Ca8As5Se in I-4
functional: r²SCAN+rVV10
remark: metallic, and in good metals electrons carry most of the heat
bulk over shear modulus: 1.72
longitudinal sound speed: 4.93 km/s
transverse sound speed: 2.82 km/s
mean sound speed: 3.13 km/s
Debye temperature: 319 K
minimum lattice thermal conductivity: 0.69 W/(m K)

La3TiSb5 in P63/mcm
functional: r²SCAN+rVV10
states at the Fermi level per eV per atom of its element (La 5d): 0.18
states at the Fermi level per eV per atom of its element (La 4f): 0.068
states at the Fermi level per eV per atom of its element (Ti 3d): 0.52
states at the Fermi level per eV per atom of its element (Sb 5s): 0.007
states at the Fermi level per eV per atom of its element (Sb 5p): 0.28

Al4NP2As in P3m1
functional: r2SCAN
formation energy: -0.66 eV/atom

SrAgGa3 in I-4m2
functional: r2SCAN
states at the Fermi level: 0.30 per eV per atom